| crystal | space group | system | method | remark | result | experimental value |
|---|---|---|---|---|---|---|
| K2CuBr3 | Pnma, no. 62 | - | r²SCAN+rVV10 | - | rms vibrational amplitude of potassium along a single axis at T = 0 K 0.066 Å; rms vibrational amplitude of copper along a single axis at T = 0 K 0.061 Å; rms vibrational amplitude of bromine along a single axis at T = 0 K 0.053 Å | - |
| Li8Pr7Ge10 | Cmmm, no. 65 | - | r2SCAN meta-GGA | - | E_f -0.77 eV per atom | - |
| Tb5YN4 | P-3m1, no. 164 | - | r2SCAN meta-GGA | - | ρ_calc 8.43 g/cm3; decomposition energy (negative if stable) 27 meV/atom; N(EF) 0.26 per eV per atom | - |
| BaYS2F | P4/mmm, no. 123 | free carriers (electrons) | r²SCAN+SOC | - | Seebeck coefficient at 900 K and a carrier concentration of 1e+18 cm⁻³ -555 uV/K; Seebeck coefficient at 900 K and a carrier concentration of 1e+19 cm⁻³ -359 uV/K; Seebeck coefficient at 900 K and a carrier concentration of 1e+20 cm⁻³ -177 uV/K | - |
| CeFe4B4 | P4_2/n, no. 86 | - | r2SCAN meta-GGA | - | nearest-neighbour B–B distance 1.76 Å; Fe–B nearest-neighbor distance 2.02 Å; Ce–B nearest-neighbor distance 2.77 Å | - |
| HgCdSeS | R3m, no. 160 | - | r²SCAN+rVV10 | - | 3p-projected electron count per S site in the occupied bands 5.2; VBM-referenced center of mass of the occupied S 3p partial DOS -2.73 eV | - |
| HfFe3B2 | P6/mmm, no. 191 | - | r2SCAN meta-GGA | - | C11 445 GPa; C12 144 GPa; C13 157 GPa; C33 320 GPa; C44 131 GPa | - |
| Rb2LiAlCl6 | Fm-3m, no. 225 | - | r²SCAN+rVV10 | - | hull distance 0.0 meV/atom; cohesive energy per atom 3.64 eV per atom; ρ_calc 2.96 g/cm3 | - |
| Ca5MnSe6 | C2/m, no. 12 | - | HSE06 hybrid DFT | - | calculated band gap 2.87 eV | - |
| MgHgSeS | R3m, no. 160 | free carriers (electrons) | r²SCAN+SOC | The undoped crystal's own electrons and holes change the coefficient by 10 μV/K or more up to 10¹⁸ per cm³ at 900 K, and the second set's often at heavier doping and lower temperature too. Those values hang on the gap, and on giving electrons and holes the same relaxation time. r2SCAN usually makes a gap too narrow. HSE06 gives these bands a gap of 1.12 eV | maximum S²σ/τ at 300 K 1.3 ×10¹⁰ W/(m K² s); maximum S²σ/τ at 600 K 3.6 ×10¹⁰ W/(m K² s); maximum S²σ/τ at 900 K 6.5 ×10¹⁰ W/(m K² s) | - |
| CsIO3 | Pmn2_1, no. 31 | - | r2SCAN meta-GGA | - | n-type DOS effective mass 0.70 m_0; conduction band effective density of states Nc at 300 K 1.5e+19 cm⁻³; energy separation between the two lowest conduction bands 0.31 eV; hole effective mass 1.1 m_0; density-of-states mass md* for holes 1.0 m_0; effective density of states at the valence band edge at 300 K 2.7e+19 cm⁻³ | - |
| Na2MoTe4O12 | C2/c, no. 15 | - | r2SCAN meta-GGA | - | 4d-projected electron count per Mo site in the occupied bands 3.4; VBM-referenced center of mass of the occupied Mo 4d partial DOS -4.48 eV; 5s-projected electron count per Te site in the occupied bands 1.4; VBM-referenced center of mass of the occupied Te 5s partial DOS -8.09 eV; 5p-projected electron count per Te site in the occupied bands 1.9; VBM-referenced center of mass of the occupied Te 5p partial DOS -4.30 eV | - |
| zinc-blende ZnO | - | under +3.38% shear between [110] and [001] | PBEsol+U | - | calculated band gap 0.92 eV | unstrained ZnO (zinc blende, F-43m): band gap = 3.27 eV |
| Dy-211 (BaDy2CuO5) | - | for T = 300 K | r2SCAN meta-GGA | - | κph ∥ a 4.1 W/(m K); κ_lat (b axis) 4.8 W/(m K); lattice thermal conductivity along the c axis 3.8 W/(m K) | - |
| CaNi2Al | Pmma, no. 51 | - | r²SCAN+rVV10 | - | net magnetic moment μ 0.00 μ_B/atom | - |
| Sr2Si3Al | P-6m2 | on the lattice of Sr2Ga3Al | HSE06 hybrid DFT | doubtful | electronic density of states near the Fermi level (within about 0.2 eV) 0.420 states/eV per atom | - |